Calculated properties

According to r2SCAN, GePbRh2 (Pmmn) has a density of 11.25 g/cm^3, an E_hull (compound itself excluded from the hull) of -35 meV atom⁻¹, an atomisation energy per atom of 4.80 eV atom⁻¹ and a N(EF) of 0.32 per eV per atom. According to r2SCAN, calcite lutetium borate has a net magnetization of 0.0 μ_B/atom. According to PBE, AsCrTe (P213) has a density of 6.52 g/cm^3, an E_hull (compound itself excluded from the hull) of 22 meV atom⁻¹ and an atomisation energy per atom of 3.31 eV atom⁻¹. At the PBE+D4 level, Al2SSe (R3m) ((0001) biaxial strain, ε = -1.2%) shows a reciprocal of the direction-averaged inverse hole effective mass of 0.490 mₑ, a total energy per atom referenced to zero strain of 2.654 meV atom⁻¹ and an average in-plane stress (tensile positive) of -1.608 GPa. At the PET-OMAD-S (machine-learned potential) level, AgAl (I41/amd) shows a B0 of 99 GPa. According to r2SCAN, the (11-21) DyInNi surface (P-62m) (spin polarization neglected) has a surface energy γ of 1.2 J/m². At the RPBE+D3 level, a sheet of bismuth telluride (Bi2Te3) (parallel bilayer, Te-on-Bi stacking) shows a bilayer binding energy of 0.268 J/m². According to r2SCAN, NaLuGe (F-43m) (temperature: 300, grain: 50) has a four-phonon scattering fraction for heat-carrying modes at 300 K from the Boltzmann transport equation with r2SCAN of 6 %, a phonon mean free path at 50% cumulative lattice thermal conductivity at 300 K (BTE, r2SCAN) of 401.7 nm and a proportion of κ_lat remaining with grain-boundary scattering in 50 nm grains at 300 K (r²SCAN meta-GGA) of 22 %. At the rev-vdW-DF2 level, F3OSb (P-1) shows an enthalpy of formation of -2.0 eV atom⁻¹. According to LDA, full-Heusler HfInPd2 has a B0 of 179 GPa. At the PBE level, Nb3Ti2 (I4/mmm) shows a volume per atom of 18 A^3/atom. According to HSE06, Li5Mg3N4 (P-43m) has a computed bandgap of 0.0 eV.